Computed values

Formula; Space group; System; Method; Remark; Result; experimental value
Ra2CeO4; Pbam, orthorhombic; -; DFT-HSE06; -; calculated bandgap 3.93 eV; -
KCoAs; P4/nmm; -; DFT-r2SCAN; -; bulk modulus B 13 GPa; -
Sr3YFe2O8; Cm; -; r²SCAN+U; -; magnetic moment per atom 0.64 Bohr magnetons per atom; -
La2Rh3PtIn2; P3m1, trigonal; -; DFT-r2SCAN; -; "partial DOS of La 5d states at EF per eV and La atom 0.60; partial DOS of La 4f states at EF per eV and La atom 0.043; partial DOS of Rh 4d states at EF per eV and Rh atom 0.43; partial DOS of Pt 5d states at EF per eV and Pt atom 0.16; partial DOS of In 5s states at EF per eV and In atom 0.054; partial DOS of In 5p states at EF per eV and In atom 0.40"; -
TlGdSe2; R-3m; -; r²SCAN+rVV10; -; E_f -1.57 eV per atom; -
HgAlAsSe; R3m, rhombohedral; -; PBEsol+D3(BJ); -; "mh* (harmonic average over directions) 0.101 m₀; G_VRH 23.96 GPa; Hill-averaged Young's modulus 64.21 GPa; second-order elastic constant C11 98.66 GPa; second-order elastic constant C12 46.68 GPa"; -
CuAlBr2Cl2; C2, monoclinic; -; r²SCAN+rVV10 shifted to the HSE06 gap; -; "n(0) 1.80; high-frequency dielectric constant ε∞ 3.22; refractive index n (λ = 589 nm) 1.82; optical anisotropy Δn in the long-wavelength limit 0.019; refractive-index anisotropy at 589 nm 0.020; Abbe coefficient 38"; -
RhI3 (rhodium(III) iodide); R-3, rhombohedral; -; r²SCAN+rVV10; -; "ΔE_hull 0.0 meV per atom; atomization energy per atom 2.90 eV per atom; D_calc 6.18 g cm⁻³; energy of formation including the spin-orbit interaction -0.341 eV per atom"; "RhI3 (C2/m): formation enthalpy -40 kcal/mol (298 K); RhI3 (monoclinic, C2/m): density 6.4 g/cm³ (298 K)"
AuBi2Sb2; C2/m, monoclinic; -; r²SCAN+rVV10; -; "width of the hyperbolic region 0.00 eV; ⟨ε2^inter⟩ (800–2500 nm) 79"; -
ZrSiO4 (zirconium orthosilicate); I41/amd, tetragonal; point defect Ag_Zr, 1 in 6; BEEF-vdW; doubtful: the moment doesn't fit the electron count, so bands are partly filled on this k-mesh; "total spin magnetic moment of the cell 1.131 μ_B; maximum spin magnetic moment on a single atom 0.130 μ_B"; -
Bi2ZnF8; C2/m, monoclinic; -; DFT-r2SCAN; -; "shear modulus μ 24.1 GPa; Young's modulus E 64.8 GPa; Poisson ratio 0.35; D_calc 6.64 g cm⁻³; bulk modulus B 62.9 GPa; elastic anisotropy index Aᵁ 8.0"; -
K4ZnBi2; C2221, orthorhombic; -; r²SCAN+rVV10; -; "electron occupation of the 6p subshell per bismuth atom 4.6; barycentre of the filled part of the Bi 6p band referenced to the valence band edge Ev -0.84 eV"; -